First-principles data

When melt-quenched amorphous AsTe (atomic ratio As:Te = 45:55) is calculated with hybrid DFT (HSE06) (remark: a learned potential made the glass), the calculated electronic gap not counting tail states is 1.300 eV. We ran hybrid DFT (HSE06) on melt-quenched amorphous GeSbTe (atomic ratio Ge:Sb:Te = 33:5:62) (remark: a learned potential made the glass) and found that its calculated electronic gap not counting tail states is 1.159 eV.